DFT results

We ran r²SCAN on Co6RhPt in Fm-3m and found that its energy relative to competing phases is 28 meV atom⁻¹ and its DOS at the Fermi level is 0.69 per eV per atom.
We ran r²SCAN+U on ScNi2ErO5 in P-1, #2 and found that its energy relative to competing phases is 36 meV atom⁻¹.
We ran HSE on tetragonal Bi<sub>12</sub>SiO<sub>20</sub> (bismuth silicon oxide) in I-4 (remark: with spin-orbit coupling) and found that its energy relative to competing phases is 43 meV atom⁻¹.
When monoclinic ZrBi<sub>3</sub> in P2<sub>1</sub>/m is calculated with r²SCAN+D4 (remark: with spin-orbit coupling), the energy relative to competing phases is 52 meV atom⁻¹.
When Na7Cu3HgP4 in P1 is calculated with r²SCAN, the energy relative to competing phases is 34 meV atom⁻¹.
We ran r²SCAN+rVV10 on hexagonal MgNi<sub>4</sub>S<sub>5</sub> in P6<sub>3</sub>/mmc and found that its energy relative to competing phases is 34 meV atom⁻¹ and its crystal binding energy relative to isolated atoms is 4.40 eV atom⁻¹.
We ran r²SCAN+rVV10 on Na2PtC2 in P-3m1 (remark: with spin-orbit coupling) and found that its energy relative to competing phases is 35 meV atom⁻¹.
We ran r²SCAN on hexagonal Ba<sub>11</sub>Au<sub>12</sub>Bi<sub>12</sub> in P6<sub>3</sub>22 (remark: with spin-orbit coupling) and found that its energy relative to competing phases is 31 meV atom⁻¹.
When monoclinic AgAlO<sub>2</sub> (silver aluminum oxide) in P2/m is calculated with r²SCAN, the energy relative to competing phases is 233 meV atom⁻¹.
We ran HSE on FeTaO4 in P2/c and found that its energy relative to competing phases is 14 meV atom⁻¹.
We ran r²SCAN on tetragonal PaNiC<sub>2</sub> in P4/nmm and found that its energy relative to competing phases is 31 meV atom⁻¹ and its DOS at the Fermi level is 0.24 per eV per atom.
We ran r²SCAN+rVV10 on CsBa5Ti17NbSb24 in Fmm2 and found that its energy relative to competing phases is 3 meV atom⁻¹.
We ran r²SCAN+U on monoclinic CaMnAl<sub>2</sub>O<sub>6</sub> in P2<sub>1</sub>/c and found that its energy relative to competing phases is 18 meV atom⁻¹.
We ran r²SCAN on orthorhombic LaMgTiN<sub>3</sub> in Cmcm and found that its energy relative to competing phases is 126 meV atom⁻¹.
When Nb24As17S10 in Cm is calculated with r²SCAN, the energy relative to competing phases is 30 meV atom⁻¹ and the DOS at the Fermi level is 0.18 per eV per atom.